DFT results

DFT-r2SCAN gives YLuV2Se8 in I-4, #82 a unit cell volume of 594.3 Å³ and a number of formula units Z of 2.